Simulation summary

BEEF-vdW, on RPBE's structures run on Sc10MgZr5Ru10Ag9 in I4, (001) surface, slab: large finished: H adsorption energy (BEEF-vdW) = -0.08 eV, CO adsorption energy (BEEF-vdW) = -0.34 eV, BEEF-vdW adsorption energy difference E_ads(H) − E_ads(CO) = 0.27 eV
Stillinger-Weber (force field) run on ordered Cd0.5Zn0.5Se0.5Te0.5 in R3m, no. 160 finished: lowest zone-center optical phonon frequency (negative if imaginary) = 69.04 cm^-1
r²SCAN run on AgGdS2 in P4_12_12, no. 92 finished: maximum sphere-projected spin moment = 6.96 μ_B, mean spin-splitting energy over the uppermost 1 eV of the occupied bands = 0.008 eV, avg. spin splitting (CBM to CBM + 1 eV) = 0.005 eV, altermagnetic stabilisation energy, min E_other − min E_AM = 0.0 meV per magnetic atom
Meep, on r2SCAN with the gap of HSE06 run on Ti2Gd2O7 pyrochlore finished: wire-grid polarizer extinction ratio at 193 nm = 24.3 dB, wire-grid transmission for the passed polarisation at 193 nm = 34 %
r2SCAN+rVV10 run on Cm2Cl3 in C2/m, no. 12 finished: effective electron mass in the b direction = 5.9 m_0, electron effective mass at 11° from the c axis = 12 m_0, electron mass in a direction 11° away from the perpendicular to the b–c plane = 30 m_0
r²SCAN run on Ga3CuAs2Se2 in P-4m2, no. 115, T/K = 300 finished: phonon frequency at 50% of cumulative κ_lat (grain size 100 nm) = 68 cm^-1, phonon frequency at 90% of cumulative κ_lat (grain size 100 nm) = 115 cm^-1
r2SCAN+rVV10 run on La4As3Te in Pmmm, no. 47 finished: L* (CIELAB colour) = 63, a* (CIELAB colour) = 0.00, CIE 1976 b* coordinate = -1, C* (CIELAB color) = 1
r²SCAN run on Ni2YGe in Pnma, no. 62 finished: width of the photon-energy range with hyperbolic dispersion = 0.00 eV, average interband contribution to Im(ε) in the 800–2500 nm range = 34